Simulation summary

tetragonal NaBiF2Br2 (P4mm, no. 99) by SevenNet-l3i5 (machine-learned potential) => conventional cell volume 118.7 Å³, number of formula units Z 1
trigonal CdMg2Sb2 (P-3m1, no. 164) by WC => volume of the conventional unit cell 131.5 Å³, number of formula units Z 1
orthorhombic Cs2AuBi (Cmcm, no. 63) by DFT-HSE06 => cell volume 725.8 Å³, number of formula units Z 4
Ba4SrTa4O15 (P-3m1) by SevenNet-l3i5 (machine-learned potential) => unit cell volume 352.5 Å³, number of formula units Z 1, volume per atom 14.69 Å³
tetragonal CoNi3 (I4/mmm, no. 139) by DFT-PBEsol => conventional cell volume (8 atoms) 83.08 Å³
RbTlLuF5 (C2221) by DFT-PBE => cell volume (Z = 4) 619.2 Å³, volume per atom 19.35 Å³
cadmium thiogallate (CdGa2S4) by SCAN => unit cell volume 317.4 Å³, number of atoms in the cell 14, volume per atom 22.68 Å³
hexagonal Fe3Sn (P63/mmc, no. 194) by DFT-PBEsol => unit cell volume 105.5 Å³, number of formula units Z 2
rhombohedral CsKF2 (R-3m, no. 166) by DFT (LDA) => unit cell volume (hexagonal axes) 247.7 Å³, number of atoms in the cell 12
monoclinic Mg4HgPbSe4Te2 (Cm, no. 8) by DFT-PBEsol => unit cell volume 726.4 Å³, number of atoms in the cell 24
Ni2MnAl (Fm-3m) by DFT-r2SCAN => cell volume V (Z = 4) 191.7 Å³
trigonal CoNiSn (P3m1, no. 156) by DFT-PBE (remark: doubtful) => volume of the conventional unit cell 84.80 Å³, number of atoms in the cell 6
chalcopyrite zinc germanium arsenide by DFT-PBEsol => unit cell volume 368.8 Å³, number of formula units Z 4
tetragonal SrPd2Ge2 (I4/mmm, no. 139) by DFT-r2SCAN => unit-cell volume (Z = 2) 199.2 Å³
orthorhombic NiSnO2Cl2 (Pmm2, no. 25) by DFT (LDA) => unit cell volume 96.27 Å³, number of formula units Z 1
hexagonal MnFe3 (P-6m2, no. 187) by SevenNet-0 (machine-learned potential) => conventional cell volume 43.08 Å³, number of formula units Z 1
cubic Cu3Cd2Ge (P4132, no. 213) by revTPSS => volume of the unit cell (Z = 4) 353.5 Å³, volume per atom 14.73 Å³
tetragonal Ti5AlPb2 (P4/mmm, no. 123) by DFT-r2SCAN => unit cell volume 152.4 Å³, number of formula units Z 1, volume per atom 19.05 Å³
orthorhombic Ca3Al2Ge3 (Cmcm, no. 63) by DFT-r2SCAN => cell volume (32 atoms) 729.0 Å³
tetragonal NbZn2Tl (P4/mmm, no. 123) by optB88-vdW => volume of the conventional unit cell 70.03 Å³, number of atoms in the cell 4
orthorhombic Ba2PtBi2 (Imm2, no. 44) by DFT-PBE => unit-cell volume 356.0 Å³, number of formula units Z 2, volume per atom 35.60 Å³
tetragonal GaAlBi2 (P-4m2, no. 115) by DFT-PBE => volume of the conventional unit cell 133.8 Å³, number of formula units Z 1
cubic ZrPdPtZn (F-43m, no. 216) by DFT-r2SCAN => conventional cell volume (16 atoms) 262.2 Å³, volume per atom 16.39 Å³
BAl3N4 (Cm) by DFT-r2SCAN => cell volume V (16 atoms) 148.4 Å³, volume per atom 9.274 Å³
Cd3Zn2Se4Te (Cm) by DFT-r2SCAN => unit-cell volume 547.8 Å³, number of atoms in the cell 20
monoclinic strontium metaniobate (C2/m, no. 12) by DFT-r2SCAN => unit cell volume (Z = 2) 265.3 Å³, volume per atom 14.74 Å³
tetragonal W2CuAl5 (P4/mmm, no. 123) by DFT-PBE => volume of the unit cell (Z = 1) 118.6 Å³, volume per atom 14.83 Å³
Na3IF2 (P-3m1) by r2SCAN+rVV10 => cell volume V 107.1 Å³, number of atoms in the cell 6
orthorhombic TiW2NbSi4 (Pmm2, no. 25) by DFT (LDA) => volume of the conventional unit cell (Z = 1) 116.6 Å³
hexagonal Mn4AgC2As (P-6m2, no. 187) by DFT-r2SCAN => volume of the unit cell 94.97 Å³, number of formula units Z 1
Cd2AsPTe6 (Cm) by rev-vdW-DF2 => cell volume V (20 atoms) 655.5 Å³
tetragonal LiAgF2 (I-42d, no. 122) by DFT-PBE => conventional cell volume (16 atoms) 221.2 Å³